{"compound": "non-crystalline hafnium yttrium silicon oxide (Hf0.74Y0.15Si0.11O1.925)", "method": "r2SCAN+rVV10", "remark": "a learned potential made the glass", "average Born dynamical charge of hafnium [e]": 4.86, "average Born dynamical charge of oxygen [e]": -2.38, "average Born dynamical charge of silicon [e]": 3.47, "average Born dynamical charge of yttrium [e]": 3.95}
{"compound": "amorphous Si94Mg6 oxynitride with 73% N", "method": "r2SCAN+rVV10", "remark": "a learned potential made the glass", "average Born dynamical charge of magnesium [e]": 2.07, "average Born dynamical charge of nitrogen [e]": -2.32, "average Born dynamical charge of oxygen [e]": -1.95, "average Born dynamical charge of silicon [e]": 3.23}
{"compound": "non-crystalline Se-Te-Ge (39 at.% Te and 22 at.% Ge, balance Se)", "method": "r2SCAN+rVV10", "remark": "a learned potential made the glass", "average Born dynamical charge of germanium [e]": 2.44, "average Born dynamical charge of selenium [e]": -1.41, "average Born dynamical charge of tellurium [e]": 0.02}
{"compound": "non-crystalline zirconium yttrium tantalum oxide (Zr0.59Y0.31Ta0.1O1.895)", "method": "r2SCAN+rVV10", "remark": "a learned potential made the glass", "average Born dynamical charge of oxygen [e]": -2.53, "average Born dynamical charge of tantalum [e]": 5.94, "average Born dynamical charge of yttrium [e]": 3.93, "average Born dynamical charge of zirconium [e]": 5.05}
{"compound": "non-crystalline AlHfSiON (24.2 at.% Al, 11.3 at.% Hf, 4.8 at.% Si, 41.8 at.% O and 17.9 at.% N)", "method": "r2SCAN+rVV10", "remark": "a learned potential made the glass", "average Born dynamical charge of aluminum [e]": 2.82, "average Born dynamical charge of hafnium [e]": 4.48, "average Born dynamical charge of nitrogen [e]": -2.52, "average Born dynamical charge of oxygen [e]": -2.13, "average Born dynamical charge of silicon [e]": 3.20}
{"compound": "non-crystalline HfSiAlON (28.6 at.% Hf, 7.4 at.% Si, 2.7 at.% Al, 31.9 at.% O and 29.4 at.% N)", "method": "r2SCAN+rVV10", "remark": "a learned potential made the glass", "average Born dynamical charge of aluminum [e]": 2.87, "average Born dynamical charge of hafnium [e]": 4.76, "average Born dynamical charge of nitrogen [e]": -3.02, "average Born dynamical charge of oxygen [e]": -2.53, "average Born dynamical charge of silicon [e]": 3.44}
{"compound": "amorphous Al56Si44 oxynitride with 44% N", "method": "r2SCAN+rVV10", "remark": "a learned potential made the glass", "average Born dynamical charge of aluminum [e]": 2.77, "average Born dynamical charge of nitrogen [e]": -2.26, "average Born dynamical charge of oxygen [e]": -1.95, "average Born dynamical charge of silicon [e]": 3.16}
{"compound": "non-crystalline indium aluminum tin oxide (In0.5Al0.27Sn0.23O1.615)", "method": "r2SCAN+rVV10", "remark": "a learned potential made the glass", "average Born dynamical charge of aluminum [e]": 2.86, "average Born dynamical charge of indium [e]": 3.28, "average Born dynamical charge of oxygen [e]": -2.06, "average Born dynamical charge of tin [e]": 3.97}
{"compound": "a-Ta0.74Zr0.26Ox", "method": "r2SCAN+rVV10", "remark": "a learned potential made the glass", "average Born dynamical charge of oxygen [e]": -2.53, "average Born dynamical charge of tantalum [e]": 6.19, "average Born dynamical charge of zirconium [e]": 5.46}
{"compound": "amorphous Sb39Se40Te21", "method": "r2SCAN+rVV10", "remark": "a learned potential made the glass", "average Born dynamical charge of antimony [e]": 3.56, "average Born dynamical charge of selenium [e]": -2.47, "average Born dynamical charge of tellurium [e]": -1.91}
{"compound": "non-crystalline AlZrSiON (30.2 at.% Al, 10.3 at.% Zr, 2.6 at.% Si, 28.4 at.% O and 28.4 at.% N)", "method": "r2SCAN+rVV10", "remark": "a learned potential made the glass", "average Born dynamical charge of aluminum [e]": 2.75, "average Born dynamical charge of nitrogen [e]": -2.63, "average Born dynamical charge of oxygen [e]": -2.27, "average Born dynamical charge of silicon [e]": 3.16, "average Born dynamical charge of zirconium [e]": 4.58}
{"compound": "non-crystalline SiAlCaON (19.3 at.% Si, 14.4 at.% Al, 10.1 at.% Ca, 28.1 at.% O and 28.1 at.% N)", "method": "r2SCAN+rVV10", "remark": "a learned potential made the glass", "average Born dynamical charge of aluminum [e]": 2.64, "average Born dynamical charge of calcium [e]": 2.41, "average Born dynamical charge of nitrogen [e]": -2.31, "average Born dynamical charge of oxygen [e]": -2.00, "average Born dynamical charge of silicon [e]": 3.06}